Computed values

Compound & Space group & System & Theory & Remark & Result \\
\hline
RbCaUCl6 & P-31c & - & r²SCAN+U shifted to the HSE06 gap & - & refractive index at 589 nm (across c) 1.67; refractive index at 589 nm (along c) 1.64 \\
AgLaO$_3$ & Ama2 & - & r2SCAN meta-GGA & - & volume 15.0 Å³/atom \\
Ge$_5$Te$_4$S & Imm2 & (010) slab, outermost layer GeTe, subsurface Te, from the bulk band edges & HSE06 hybrid DFT & - & surface electron affinity 3.72 eV \\
AuPd$_3$ & I4/mmm & at 4 GPa & EAM (force field) & - & lowest optical phonon at the zone centre (negative if imaginary) 119.4 cm⁻¹ \\
Pt(111) [Fm$\bar{3}$m]/Te$_2$O$_5$(001) [P2$_1$] & - & - & r²SCAN+rVV10 with HSE06 band edges & this method failed a lab check: a barrier's change between two metals on one substrate & electron barrier 1.06 eV; hole barrier 2.28 eV \\
Ta2Co2Zn & P4/mbm & - & r2SCAN meta-GGA & - & reflectance (450 nm) 55 %; reflectance (550 nm) 53 %; reflectance (633 nm) 52 %; reflectance (650 nm) 51 % \\
barium indate (Ba$_2$In$_2$O$_5$) & I$\bar{4}$2m & - & r²SCAN+D3(BJ) & - & hole mass (harmonic mean over directions) 2.006 m_e \\
Tl$_5$HF$_4$ & C2/m & - & HSE06 hybrid DFT & - & computed smallest direct gap 2.188 eV \\
OsPm$_2$LiO$_6$ & P2$_1$/c & - & r²SCAN shifted to the HSE06 gap & 4f levels left out & computed onset above band gap 0.28 eV; onset of direct absorption at 10 per μm 2.88 eV; direct absorption at 589 nm 0.00 per μm; efficiency of an ideal solar cell 0.5 μm thick by direct absorption 8.0 % \\
CdAg$_2$SiTe$_2$Se$_2$ & Fmm2 & p-type carriers & HSE06 + spin-orbit coupling & - & Seebeck coefficient at 900 K (doping 1e+18 per cm³) 614 μV/K; Seebeck coefficient at 900 K (doping 1e+19 per cm³) 493 μV/K; Seebeck coefficient at 900 K (doping 1e+20 per cm³) 299 μV/K; Seebeck coefficient at 900 K (doping 1e+21 per cm³) 116 μV/K \\
TaGaCo$_2$S$_6$ & P2$_1$/m & - & r²SCAN+rVV10 & - & density 5.45 g/cm³; energy above competing phases 68 meV/atom; cohesive energy 4.74 eV/atom \\
InCaP & P3m1 & - & GGA-PBEsol & - & electron effective mass 0.30 m_e \\